* BIn₂PPt₆ (space group I4mm, tetragonal): DFT (r2SCAN) energy above the ground-state hull 78 meV per atom, cohesive energy 5.29 eV/atom, DOS at the Fermi level 0.29 per eV per atom, bare electronic specific heat coefficient γ 6.9 mJ/(mol K²), mass per unit volume 13.98 g cm⁻³, spin-orbit-corrected formation energy per atom -0.400 eV/atom
* Ag₅GeTe₆ (space group C2/m, monoclinic): r2SCAN+rVV10 energy above the ground-state hull 32 meV per atom, cohesive energy 2.94 eV/atom, DOS at the Fermi level 0.49 per eV per atom, bare electronic specific heat coefficient γ 14.0 mJ/(mol K²), mass per unit volume 7.79 g cm⁻³, spin-orbit-corrected formation energy per atom -0.033 eV/atom